Task: estimate the r²SCAN result for CuAu3Zn8 intermetallic (Fmmm).
Answer: resistivity times mean free path along worst axis 11.7 ×10⁻¹⁶ Ω m²

Task: estimate the r²SCAN result for HfTaC2 (R-3m).
Answer: resistivity times mean free path along worst axis 10.6 ×10⁻¹⁶ Ω m²

Task: estimate the r2SCAN+rVV10 result for Cs3Ag2HgCl9 (cesium silver mercury chloride) (P-3m1).
Answer: resistivity times mean free path along worst axis 52.0 ×10⁻¹⁶ Ω m²

Task: estimate the r²SCAN result for Y4CuAg2Al (R-3m).
Answer: resistivity times mean free path along worst axis 17.1 ×10⁻¹⁶ Ω m²

Task: estimate the r²SCAN result for BaRh2IrGa4 intermetallic (R-3m).
Answer: resistivity times mean free path along worst axis 105 ×10⁻¹⁶ Ω m²

Q: What does r²SCAN give for Ga13Sn3 intermetallic (Amm2)?
A: The resistivity times mean free path along worst axis is 12.0 ×10⁻¹⁶ Ω m².

Task: estimate the r²SCAN result for Ba3Mg8Ag3 intermetallic (Immm).
Answer: resistivity times mean free path along worst axis 28.3 ×10⁻¹⁶ Ω m²

Q: What does r²SCAN give for Zn3Al5 intermetallic (P-1)?
A: The resistivity times mean free path along worst axis is 12.4 ×10⁻¹⁶ Ω m².

Task: estimate the r²SCAN result for Sr2Pd3CuSi4 (strontium palladium copper silicide) (P-4m2).
Answer: resistivity times mean free path along worst axis 27.6 ×10⁻¹⁶ Ω m²

Q: What does r²SCAN give for Ca2MgAu4Al3 intermetallic (P-4m2)?
A: The resistivity times mean free path along worst axis is 19.3 ×10⁻¹⁶ Ω m².

Task: estimate the r²SCAN result for SrNiCu intermetallic (P-6m2).
Answer: resistivity times mean free path along worst axis 30.9 ×10⁻¹⁶ Ω m²

Task: estimate the r²SCAN result for Ba2MoN3 (barium molybdenum nitride) (Cmce).
Answer: resistivity times mean free path along worst axis 103 ×10⁻¹⁶ Ω m²

Task: estimate the r²SCAN result for Co2ZnIn (Pmmm).
Answer: resistivity times mean free path along worst axis 12.1 ×10⁻¹⁶ Ω m² and spin polarisation of current 73 %

Q: What does r²SCAN give for Ce2AgP2N (C2/m)?
A: The resistivity times mean free path along worst axis is 230 ×10⁻¹⁶ Ω m² and the spin polarisation of current is 26 %.

Q: What does r²SCAN give for Ho2FeGa8 intermetallic (P4/mmm)?
A: The resistivity times mean free path along worst axis is 23.2 ×10⁻¹⁶ Ω m².

Task: estimate the r2SCAN+U result for Mg6ZnCrO8 (magnesium zinc chromium oxide) (P4/mmm).
Answer: resistivity times mean free path along worst axis 407 ×10⁻¹⁶ Ω m² and spin polarisation of current 88 %

Q: What does r²SCAN give for Y3Ir2Al3 intermetallic (Pnma)?
A: The resistivity times mean free path along worst axis is 38.9 ×10⁻¹⁶ Ω m².

Q: What does r²SCAN give for CaUP2 (calcium uranium phosphide) (R-3m)?
A: The resistivity times mean free path along worst axis is 73.7 ×10⁻¹⁶ Ω m².

Q: What does r²SCAN give for Sc5Te2 (scandium telluride) (Cmcm)?
A: The resistivity times mean free path along worst axis is 96.9 ×10⁻¹⁶ Ω m² and the spin polarisation of current is 4 %.

Q: What does r2SCAN+rVV10 give for TlCuAsSe3 (P21/m)?
A: The resistivity times mean free path along worst axis is 155 ×10⁻¹⁶ Ω m².

Q: What does r²SCAN give for Eu3Ta2N6 (I4/mmm)?
A: The resistivity times mean free path along worst axis is 169 ×10⁻¹⁶ Ω m² and the spin polarisation of current is 100 %.

Q: What does r2SCAN+rVV10 give for NbSe3 (P21/m)?
A: The resistivity times mean free path along worst axis is 191 ×10⁻¹⁶ Ω m².

Q: What does r²SCAN give for BaCa2LaCo (P4/mmm)?
A: The resistivity times mean free path along worst axis is 115 ×10⁻¹⁶ Ω m² and the spin polarisation of current is -33 %.

Task: estimate the r2SCAN+rVV10 result for Ba8NiAg2 (C2/m).
Answer: resistivity times mean free path along worst axis 70.7 ×10⁻¹⁶ Ω m² and spin polarisation of current -28 %